Crystal; Space group; System; Method; HSE06 adsorption energy of H [eV]
TlBi2O6; P42/mnm; (110) surface; the study of adsorption in HSE06 (starting from r2SCAN's structures); -2.42